Calculated properties

ScIrB4 [Pbam]
functional: r2SCAN meta-GGA
remark: metallic, and in good metals electrons carry most of the heat
K/μ: 1.74
speed of sound (longitudinal): 7.35 km s⁻¹
speed of sound (transverse waves): 4.19 km s⁻¹
average sound velocity: 4.66 km s⁻¹
TD: 653 K
theoretical minimum κL: 1.9 W/mK

Co₄Y [I4/mmm]
functional: r2SCAN meta-GGA
remark: metallic, and in good metals electrons carry most of the heat
K/μ: 2.50
speed of sound (longitudinal): 5.31 km s⁻¹
speed of sound (transverse waves): 2.71 km s⁻¹
average sound velocity: 3.04 km s⁻¹
TD: 368 K
theoretical minimum κL: 0.99 W/mK

Hg3ZrS2F6 [P-3m1]
functional: r2SCAN meta-GGA
K/μ: 2.25
speed of sound (longitudinal): 2.85 km s⁻¹
speed of sound (transverse waves): 1.50 km s⁻¹
average sound velocity: 1.68 km s⁻¹
TD: 188 K
theoretical minimum κL: 0.46 W/mK

LiVSi2O6 [P21/c]
functional: r2SCAN+U
K/μ: 1.36
speed of sound (longitudinal): 7.75 km s⁻¹
speed of sound (transverse waves): 4.72 km s⁻¹
average sound velocity: 5.22 km s⁻¹
TD: 714 K
theoretical minimum κL: 2.0 W/mK